First-principles data

formula & symmetry & functional & result \\
\hline
Al$_{12}$W & #204 & PBEsol & conventional cell volume (Z = 2) 428.6 Å³ \\
ordered Cd$_{0.5}$Zn$_{0.5}$O & #65 & PBEsol & cell volume V 233.4 Å³; number of atoms in the cell 16; volume per atom 14.59 Å³ \\